Computed values

## Pt(100)/FeP$_2$(101)
r2SCAN+rVV10 results
remark: this method failed a lab check: work of separation
work of separation: 3.95 J/m²